When Zn5GaAl6 (space group #10) is calculated with r²SCAN, the reflectivity for light of wavelength 450 nm is 87 %, the reflectivity for light of wavelength 550 nm is 83 %, the reflectivity for light of wavelength 633 nm is 75 % and the reflectivity for light of wavelength 650 nm is 74 %.